{"formula": "SrMnSeO6", "sg": "P312", "xc": "GW (G0W0 from HSE06)", "calculated energy gap [eV]": 3.95}